Formula, Space group, System, Functional, Remark, Result
LiNbIrAl, P-42m, -, HSE, doubtful: it includes the strain energy of another functional's geometry, relative energy vs. F-43m ordering 136.6 meV per atom
double perovskite Ba₂YSbO₆, -, -, r²SCAN, -, bulk modulus K 144 GPa
orthorhombic Cs₂LiVSe₄, Fddd, -, r2SCAN+rVV10, -, hole mass along the a-axis 1.1 m₀; hole effective mass along b 2.0 m₀; hole effective mass along [001] 3.9 m₀
monoclinic Ba₄TeSeI₂, P2/m, -, r2SCAN+rVV10, -, heat of formation -1.9 eV atom⁻¹
tetragonal Cs₂TlCd₂F₇, I4/mmm, -, r2SCAN shifted to the HSE06 gap, -, threshold energy for direct absorption of 1 per micrometer 6.21 eV; theoretical absorption threshold measured from the band-gap energy 0.45 eV; threshold energy for direct absorption of 10 per micrometer 6.27 eV; α at 589 nm (direct transitions only) 0.00 per μm; theoretical maximum power conversion efficiency of a 0.5 μm thick solar cell from direct absorption 0.0 %
monoclinic CaAu₂BiSb, P2₁/m, -, r2SCAN+rVV10, -, density of electronic states at ε_F 0.17 per eV per atom
triclinic TlIn₃ZrTe₄, P-1, -, MACE-MPA-0 (machine-learned potential), -, G_VRH 8.56 GPa; Young's modulus E in the Hill approximation 21.96 GPa; max. Γ phonon freq. (computed cell) 136.3 cm-1; ν_H 0.283; aggregate compressional wave velocity V_P 2.105 km/s; aggregate shear-wave velocity V_S 1.157 km/s
monoclinic FrSbCl₆, C2/c, -, r2SCAN+rVV10, -, Bader volume averaged over Fr sites 40.5 Å^3; Bader volume averaged over Sb sites 12.2 Å^3; Bader volume averaged over Cl sites 30.9 Å^3
monoclinic Sr₂Zn₃Al, Cm, -, N12, -, volume per atom 23 Å^3/atom
triclinic Cs₂SnTe₃, P-1, temperature: 300, "Boltzmann equation in PET-MAD, on a structure that the potential relaxed and DFT didn't", -, "orientationally averaged κ_ph at T = 300 K from the BTE with MLIP force constants 0.26 W/m·K; lattice thermal conductivity (LTC) along the highest-LTC direction, MLFF-based BTE, 300 K 0.33 W/m·K; lowest directional lattice thermal conductivity at 300 K from the Boltzmann transport equation with a machine-learning interatomic potential 0.14 W/m·K; max-to-min anisotropy ratio of the phonon thermal conductivity at 300 K from BTE calculations with a machine-learned force field 2.28; orientation-averaged phonon thermal conductivity at 300 K excluding phonon-isotope scattering (BTE with MLIP force constants) 0.26 W/m·K; mean relative phonon linewidth at 300 K (BTE, machine-learning potential) 7.43 %"
stannite CCdTS, -, -, r²SCAN, -, per-atom electron population of the occupied Cu(3d) states 9.8; mean energy of the filled copper 3d states measured from the valence band edge -1.77 eV; per-atom electron population of the occupied Cd(4d) states 10; mean energy of the filled cadmium 4d states measured from the valence band edge -8.96 eV; per-atom electron population of the occupied Sn(5s) states 1.2; mean energy of the filled tin 5s states measured from the valence band edge -9.16 eV
tetragonal Y₅InTe₄, I4/m, -, r2SCAN+rVV10, -, magnetization M 0.0 μB/atom
rhombohedral scandium carbodiimide, R-3c, -, r2SCAN with spin–orbit coupling, -, spin splitting of the valence band 0.00 meV; k-linear spin-splitting coefficient of the valence band 0.00 eV Å; energy separation of the spin-split conduction bands 0.00 meV; spin-splitting coefficient α for conduction electrons 0.00 eV Å
monoclinic Ti₅NbC₃, C2/m, "Ti-site Ag (site 2 of 4), 1-in-20 replacement", GGA-PBEsol, -, electronic density of states near the Fermi level (within about 0.4 eV) 0.642 states/eV per atom
tetragonal KLiS, P4/nmm, -, GGA-PBEsol, -, elastic constant C33 45.96 GPa; elastic constant C44 16.24 GPa; ν_H 0.240; aggregate compressional wave velocity V_P 5.221 km/s; aggregate shear-wave velocity V_S 3.052 km/s; Θ_D (elastic) 365.1 K
monoclinic Li₃NpS₄, C2/c, -, GGA-PBEsol, -, volume per atom 18 Å^3/atom